Computed values

CsCu2F5 in P2_1/c | r2SCAN+U | E_f: -2.20 eV/atom
ZnSn4 in I4/mmm | DFT (r2SCAN) | ρλ along the worst axis: 9.16 ×10⁻¹⁶ Ω m²
MgZnSi2As4 in I-4, (001) surface, ending in half a plane of As over ZnSi, from the bulk band edges | DFT (r2SCAN) | VBM depth below vacuum: 5.56 eV
ZrV2Mn3 in P4/mmm | DFT (r2SCAN) | bare conduction-electron plasma energy Ep: 4.17 eV | lowest of the three principal unscreened plasma energies: 2.31 eV | energy of the lowest plasmon mode: 15.20 eV | solar absorptance αs (opaque): 45 % | visible transmittance T_vis at a film thickness of 10 nm: 24 % | width of the photon-energy range with hyperbolic dispersion: 0.00 eV
BaBr4 in P-1 | hybrid DFT (HSE06) | calculated Eg (direct): 3.02 eV
Ra2LaCu2TaO8 in P4/mmm | r2SCAN+U | ΔE_hull: 0.0 meV/atom | calculated density: 8.64 g/cm3 | E_form (SOC): -2.667 eV/atom
SrReO2N in Pmma | DFT (r2SCAN) | V/N: 12.3 Å3/atom
Ti2ZnO in Cmcm | SevenNet-0 (machine-learned potential) | V/N: 12.6 Å3/atom
Ti8VMo in P4/m, 1 + 1 superlattice | DFT (r2SCAN) | average DOS within approximately ±0.4 eV of the Fermi level: 1.656 states/eV per atom
CuSn(PO4)2 in P2_1/m | r2SCAN+U | maximum spin moment within an atomic sphere: 0.75 μB
NbZnGa2 in I-4m2 | DFT (r2SCAN) | interband contribution to ε2 at 0.5 eV: 6.5 | interband contribution to ε2 at 0.75 eV: 15 | interband contribution to ε2 at 1 eV: 24 | interband contribution to ε2 at 1.25 eV: 22 | interband contribution to ε2 at 1.5 eV: 13 | interband contribution to ε2 at 2 eV: 15
LaYIr2B2N2 in P4mm | DFT (r2SCAN) | ε1 at 633 nm: 5.2 | dielectric loss factor ε″ at 633 nm wavelength: 9.8